Computed values

Cu2YCa (Fm-3m)
functional: r²SCAN
interband ε2 (0.5 eV): 55
interband ε2 (0.75 eV): 23
interband ε2 (1 eV): 10
interband ε2 (1.25 eV): 5.3
interband ε2 (1.5 eV): 4.0
interband ε2 (2 eV): 6.3

ordered Fe2In0.5Ga0.5 (P-3m1), 1/1 superlattice
functional: GGA-PBEsol
density of states within about 0.4 eV of the Fermi level: 0.564 states/eV per atom
spin polarisation near the Fermi level: -24.85 %
shear modulus (Hill average): 53.16 GPa
Young's modulus (Hill average): 143.5 GPa
elastic constant C11: 278.9 GPa
elastic constant C12: 116.3 GPa

SrAl2P2 (P63/mmc)
functional: MS2
remark: doubtful: it includes the strain energy of another functional's geometry
energy of formation: -0.85 eV per atom

AlCr2C (R3m)
functional: r²SCAN
resistivity times mean free path along worst axis: 125 ×10⁻¹⁶ Ω m²

In3BiS4 (Cc)
functional: r²SCAN and r²SCAN+rVV10
remark: signs depend on the cell's orientation
electrons' part of the Pockels coefficient (r33): -2.11 pm/V
electrons' part of the Pockels coefficient (r11): -2.67 pm/V
electrons' part of the Pockels coefficient (r21): 0.67 pm/V
electrons' part of the Pockels coefficient (r13): -1.23 pm/V
electrons' part of the Pockels coefficient (r62): 0.70 pm/V
electrons' part of the Pockels coefficient (r23): 0.45 pm/V

BiHgBaRb (F-43m), (110) face, 11.9-Å-thick slab
functional: r²SCAN
surface electron affinity: 1.89 eV

Yb3Os2O10 (C2/m)
functional: r²SCAN
resistivity times mean free path along worst axis: 162 ×10⁻¹⁶ Ω m²

RhCo3Te8 (C2/m)
functional: r²SCAN+rVV10
bulk modulus: 55 GPa

CuCoFe2N (P4/mmm)
functional: r²SCAN
mean Bader basin volume (Fe): 10.5 Å³
mean Bader basin volume (Co): 10.9 Å³
mean Bader basin volume (Cu): 13.4 Å³
mean Bader basin volume (N): 8.2 Å³

LaLiSe2 (R-3m)
functional: r²SCAN + spin-orbit coupling
valence spin splitting: 0.00 meV
valence spin splitting coefficient α: 0.00 eV Å
conduction spin splitting: 0.00 meV
conduction spin splitting coefficient α: 0.00 eV Å

Hf (10-11) (P6_3/mmc) grown on InGaO3 (10-10) (P6_3/mmc)
functional: r²SCAN+rVV10
shortest distance across: 1.90 Å
interface dipole: -0.37 eV

Zr2CSb (P6_3/mmc)
functional: r²SCAN
bulk modulus: 143 GPa

ZrHfAs2S2 (C2), neutral interstitial hydrogen (H_i), supercell size: 30 atoms
functional: HSE
density of states within about 0.4 eV of the Fermi level: 0.102 states/eV per atom

CaIr2B2 (Fddd)
functional: GGA-PBEsol
density of states within about 0.2 eV of the Fermi level: 0.162 states/eV per atom

tetragonal AgCsCl2, neutral interstitial copper (Cu_i), supercell size: 32 atoms
functional: GGA-PBEsol
remark: doubtful
net spin moment of the cell: 0.474 μB
largest spin moment on one atom: 0.023 μB

Zn2AgCa6 (Immm)
functional: r²SCAN
volume: 31.1 Å³ per atom

Cs2UB2O6 (R-3m)
functional: r²SCAN+U
energy of formation: -2.81 eV per atom

ordered InSe0.875S0.125 (P3m1), neutral sulfur antisite on the selenium site (S_Se) (site 5 of 7), 48-atom supercell, referenced to the pure elements
functional: PET-OMat-S+D3(BJ) (machine-learned potential)
defect formation energy: -0.21 eV

A15 PtNb3, neutral niobium vacancy (V_Nb), Nb-rich
functional: r²SCAN
unrelaxed formation energy: 2.54 eV
change of net moment: 0.0 μB

C13H9Cu2N3O4 (Pc)
functional: r²SCAN+rVV10
nearest neighbours (Cu–N): 1.80 Å

IrPrP (I4_1md), (101) face, Pr-terminated, with Ir beneath and, on the other side, Pr-terminated, with P beneath
functional: r²SCAN
mean surface energy: 1.33 J/m²
mean tensile surface stress averaged over directions: 1.2 N/m

Y2Se3 (C2/m), (001) in-plane biaxial strain of +3%
functional: HSE
lowest optical phonon at the zone centre (negative if imaginary): 68.38 cm⁻¹

Si4C3Ge (I-42m), uniaxially strained by +1.6% along [001], zero transverse strain
functional: r²SCAN
mean distance to the nearest neighbour: 1.979 Å
shortest distance from Ge to its first shell of neighbours: 2.247 Å
longest distance from Ge to its first shell of neighbours: 2.247 Å

Au2TiZrGe4 (P4mm)
functional: r²SCAN
interband ε2 (0.5 eV): 56
interband ε2 (0.75 eV): 56
interband ε2 (1 eV): 53
interband ε2 (1.25 eV): 39
interband ε2 (1.5 eV): 38
interband ε2 (2 eV): 29

In5IrSc6 (Immm)
functional: r²SCAN
elastic constant (C11): 122 GPa
elastic constant (C12): 77.7 GPa
elastic constant (C13): 34.4 GPa
elastic constant (C22): 101 GPa
elastic constant (C23): 65.4 GPa
elastic constant (C33): 126 GPa

Mn2CaAs2 (P-3m1)
functional: HSE
computed least direct gap: 2.14 eV
computed band gap with spin-orbit coupling: 0.95 eV

ZnGeO3 (C2/c)
functional: HSE
computed band gap: 3.87 eV

MoNbCsTe4 (Pbcm)
functional: HSE
energy of formation: -0.67 eV per atom

Rb2K2TiSiF12 (R-3m)
functional: HSE
computed band gap: 7.11 eV

CsN2H5 (Pnma), electron carriers
functional: r²SCAN + spin-orbit coupling
highest power factor over relaxation time (300 K): 2.7 ×10¹⁰ W/(m K² s)
highest power factor over relaxation time (600 K): 7.4 ×10¹⁰ W/(m K² s)
highest power factor over relaxation time (900 K): 14 ×10¹⁰ W/(m K² s)

Pt3ZnB (Cmcm)
functional: r²SCAN
computed band gap: 0.00 eV

Ga3Pt4TiY2 (P-4m2)
functional: r²SCAN
magnetisation: 0.025 T
spin polarisation at Fermi level: 6 %